DFT results

Formula & Symmetry & Functional & CIELAB lightness & CIE a* & b* coordinate in CIELAB colour space & Chroma (C*ab) \\
\hline
Na3AgGe & Cmcm & r²SCAN & 77 & 2 & -2 & 3 \\
Ag7Al & P4/mmm & r²SCAN & 96 & -5 & 19 & 19 \\